compound  space group  case  method  result
TiSn$_2$O$_4$  No. 135  point defect $\mathrm{F_{O}}$, site 8h at 0.1 0.62 0, in the growth that favours it most  r²SCAN with HSE06 band edges  E$_f$(q = +1, E$_F$ = E$_{VBM}$) -0.81 eV; E$_f$(q = 0, E$_F$ = E$_{VBM}$) 0.59 eV
Sc5C2S3  R-3m  -  r2SCAN meta-GGA  bulk modulus B 124 GPa
C$_{12}$H$_{11}$F$_3$N$_6$  No. 2  -  HSE06 hybrid DFT  calculated lowest direct bandgap 4.75 eV; calculated SOC-corrected band gap 4.75 eV
Ba$_2$Ag$_2$S$_2$Se  No. 12  (001) facet, 5.9 Å film  HSE06 hybrid DFT  calculated direct gap E$_g$,dir 2.497 eV
In$_2$Al$_2$NAs$_3$  No. 156  -  r2SCAN meta-GGA  E$_f$ -0.2 eV atom⁻¹
Ba$_2$CdGe$_3$  No. 12  -  r2SCAN meta-GGA  bulk modulus B 43 GPa
Cs8H3Br4Cl  R-3m  -  r²SCAN+rVV10  magnitude of the Cl quadrupole coupling constant 0.673 MHz; position of the highest-frequency peak in the chlorine NQR spectrum 0.337 MHz
BaVTe3 (barium vanadium telluride)  Cmc21, no. 36  -  r²SCAN+rVV10  5p orbital population per Te atom (occupied states) 4.7; centroid of the occupied Te 5p PDOS (E$_F$ = 0) -2.60 eV